Computed values

formula & symmetry & method & remark & result \\
\hline
monoclinic palladium gold boride Pd$_4$AuB(31-2) & C2/m & DFT (r2SCAN) & on (31−2), next to Pd & E$_a$(H$_2$S* dissociation, r2SCAN) 0.23 eV; r2SCAN transition-state energy for H$_2$S dissociation -0.486 eV; r²SCAN co-adsorption energy of adjacent H$_2$S fragments -1.36 eV \\
orthorhombic magnesium indium telluride (MgIn$_2$Te$_4$) & Ama2 & DFT (r2SCAN) & - & shear sound speed (polycrystalline) 1.634 km/s; Debye temperature Θ$_D$ from the average sound velocity 163.6 K \\